DFT results

Within optB88-vdW, Cu2Sb-type MnAlGe (P4/nmm) (+0.5% uniaxial strain along [100]) is found to have a magnetic moment of 0.58 Bohr magnetons per atom. As measured, unstrained MnAlGe (Cu2Sb type, P4/nmm) has a saturation moment per atom of 0.567 μB.

the barium indium arsenide BaIn2As2 (P2/m) was studied in r2SCAN+rVV10, where its As a-axis RMS displacement at 298 K equals 0.102 Å, its square root of the b-axis mean-square displacement of As at 298 K equals 0.092 Å and its root mean square atomic displacement (As, ∥ c, 298 K) equals 0.097 Å.